DFT results

Crystal & Symmetry & Case & Functional & Remark & Result \\
\hline
tetragonal ZrO2 & #137 & interstitial Cl (Cl_i) diffusion, +1 charge state & r2SCAN meta-GGA & r2SCAN's barrier changed by -1.27 eV from the smaller supercell to the larger, so it may not be converged in the cell's size; With this defect the whole of the smaller supercell can distort from the tetragonal structure, and fall in r2SCAN by 1.2 eV & 2D migration barrier in the (0 0 1) plane 0.95 eV; upper bound on the 3D migration barrier 1.79 eV \\
C5H10N2Te2 & C2/c & at 4 GPa & r2SCAN+D4 & doubtful: the cell isn't fully relaxed & calculated band gap 1.28 eV \\
In6Sn & #148 & - & DFT (PBEsol) & - & E_form 0.01 eV atom⁻¹ \\
Ta6CrRh & #139 & - & r2SCAN meta-GGA & - & calculated band gap 0.00 eV \\
Rb3AlSb2 & #72 & - & HSE06 hybrid DFT & - & calculated smallest direct band-gap energy Eg,dir 1.22 eV; calculated energy gap including spin-orbit interaction 1.22 eV; calculated minimum vertical band gap in the presence of SOC 1.22 eV \\
CrZr3S8 & R-3m & - & r2SCAN+rVV10 & - & largest local spin moment inside an integration sphere 2.61 μB \\
junction between Cd0.3125Mg0.6875Se0.0625Te0.9375 and Hg0.3125Zn0.1875Cd0.5Te on CdTe(001) & - & - & HSE06+SOC & - & electron barrier from Cd0.3125Mg0.6875Se0.0625Te0.9375 into Hg0.3125Zn0.1875Cd0.5Te -0.875 eV; hole barrier from Cd0.3125Mg0.6875Se0.0625Te0.9375 into Hg0.3125Zn0.1875Cd0.5Te -0.610 eV; calculated energy gap of Cd0.3125Mg0.6875Se0.0625Te0.9375 2.245 eV; calculated energy gap of Hg0.3125Zn0.1875Cd0.5Te 0.760 eV \\
ZnGeAsP & #9 & temperature: 600, bands: hse06, carriers: electrons, doping: 19 & perturbation theory (r2SCAN) & - & ε_inf specified in the AMSET settings 11.8 \\
In7IrTaO8 & F-43m & - & HSE06 hybrid DFT & - & largest magnitude of the magnetisation integrated over one In-centred atomic sphere 0.15 μB \\
stannite Cu2ZnSiTe4 & I-42m & Nb substituting for Zn, 1 in 4 & MS-PBEl & - & net spin magnetisation per cell 0.940 μB; maximum spin magnetic moment on a single atom 0.743 μB \\
ScFe6Sn4Ge2 & #191 & - & r2SCAN meta-GGA & - & calculated band gap 0.00 eV \\
C4H10Cu2I2N2 & #15 & - & r2SCAN+rVV10 & - & N 2p orbital occupancy per atom 3.6; centroid of the occupied N 2p PDOS (E_VBM = 0) -6.31 eV; H 1s orbital occupancy per atom 0.6; centroid of the occupied H 1s PDOS (E_VBM = 0) -6.56 eV; Cu 3d orbital occupancy per atom 9.8; centroid of the occupied Cu 3d PDOS (E_VBM = 0) -1.41 eV \\
Mn5Co6Al & #65 & - & r2SCAN meta-GGA & - & DOS at the Fermi level 0.58 per eV per atom \\
Co3O2F4 & #4 & - & r2SCAN+U & - & largest local spin moment inside an integration sphere 2.84 μB \\
rock-salt KH (100) with a cubic ZnGa2O4 (100) overlayer & - & - & r2SCAN+rVV10 & - & shortest interatomic distance across the interface 1.71 Å; interfacial dipole 2.83 eV \\
Bi2ScInO6 & #146 & - & r2SCAN meta-GGA & - & rms atomic displacement of bismuth per Cartesian direction at 298 K 0.087 Å; rms atomic displacement of scandium per Cartesian direction at 298 K 0.076 Å; rms atomic displacement of indium per Cartesian direction at 298 K 0.074 Å; rms atomic displacement of oxygen per Cartesian direction at 298 K 0.095 Å \\
Ba4YSbO8 & #65 & mobile holes (h⁺) & r2SCAN+SOC & The holes are so heavy that they may hop rather than move in bands, which the calculation assumes & max. power factor/τ (T = 300 K) 6.6 ×10¹⁰ W/(m K² s); max. power factor/τ (T = 600 K) 6.6 ×10¹⁰ W/(m K² s); max. power factor/τ (T = 900 K) 9.1 ×10¹⁰ W/(m K² s) \\
Cd3PCl3 & #164 & at 300 K & r2SCAN+rVV10 & - & 50% quantile of the κL-weighted phonon frequency distribution 26 cm⁻¹; 90% quantile of the κL-weighted phonon frequency distribution 124 cm⁻¹ \\
TaPtCu & #40 & - & r2SCAN meta-GGA & - & volume 14.9 Å3/atom \\
RhCu3Al3 & R3m & - & PET-OMat-S (machine-learned potential) & - & second-order elastic constant C44 42.70 GPa; ν_VRH 0.328; vL (polycrystal) 5.316 km s⁻¹; transverse wave speed cT in a polycrystalline solid 2.689 km s⁻¹; θD from the mean sound velocity 375.2 K \\
ordered Rb2Sn0.5Ge0.5Te3 & #1 & - & r2SCAN+rVV10 & - & distance to the convex hull 21 meV atom⁻¹; cohesive energy per atom 2.94 eV atom⁻¹; crystallographic density Dx 4.32 g cm⁻³; spin-orbit-corrected formation energy per atom -0.787 eV atom⁻¹ \\
YPt2Ga3 & #191 & - & r2SCAN meta-GGA & - & E_form -0.86 eV atom⁻¹ \\
CaIrO3 & Cmcm & - & r2SCAN meta-GGA & - & spin polarisation near the Fermi level -57.81 % \\
NdFeSi3 & I4mm & - & SevenNet-0 (machine-learned potential) & - & lowest ω_opt(Γ) (< 0 if imaginary) 100.1 cm⁻¹ \\
ScGa5Al & #123 & - & r2SCAN meta-GGA & - & plasma frequency 7.02 eV; Fermi velocity vF (rms) 10.0 ×10⁵ m/s; bulk resistivity × electron mean free path 10.5 ×10⁻¹⁶ Ω m²; lowest free-carrier plasma energy 6.80 eV; largest intraband plasma frequency 7.12 eV; ρλ along the most favorable axis 10.2 ×10⁻¹⁶ Ω m² \\
LaScO3 & R-3c & electrons & r2SCAN+SOC & - & thermopower S with 1e+18 carriers/cm³ at 600 K -791 uV/K; thermopower S with 1e+19 carriers/cm³ at 600 K -593 uV/K; thermopower S with 1e+20 carriers/cm³ at 600 K -396 uV/K; thermopower S with 1e+21 carriers/cm³ at 600 K -203 uV/K \\
BaB2Se4 & #66 & Ba vacancy & r2SCAN+rVV10 with HSE06 band edges & - & (2-/1-) charge transition level above the VBM 0.86 eV; (2-/1-) charge transition level below the CBM 1.68 eV \\
CsClF6 & R-3m & - & SG4 & doubtful & orientationally averaged effective hole mass (harmonic average) 6.675 m0 \\
LaNiAgGa2 & #129 & - & r2SCAN meta-GGA & - & absorptive part of the interband relative permittivity at 0.5 eV 85; absorptive part of the interband relative permittivity at 0.75 eV 55; absorptive part of the interband relative permittivity at 1 eV 32; absorptive part of the interband relative permittivity at 1.25 eV 24; absorptive part of the interband relative permittivity at 1.5 eV 20; absorptive part of the interband relative permittivity at 2 eV 14 \\
Nb2NiRuSn2 & #122 & - & HSE06+SOC & - & intrinsic electrical conductivity divided by the relaxation time at room temperature 2e-05 ×10¹⁸ per Ω m s; intrinsic electrical conductivity divided by the relaxation time at 600 K 0.018 ×10¹⁸ per Ω m s; intrinsic electrical conductivity divided by the relaxation time at 900 K 0.25 ×10¹⁸ per Ω m s \\
ordered LaSn0.5Ge0.5 & #11 & - & r2SCAN meta-GGA & - & nearest-neighbour Sn–Ge distance 2.89 Å; nearest-neighbour La–Ge distance 3.20 Å \\
Bi3Mg2Sb3O14 & R-3m & - & r2SCAN shifted to the HSE06 gap+SOC & - & real part of the refractive index at 589 nm with the electric field perpendicular to c 2.27; c-axis refractive index at 589 nm 2.25 \\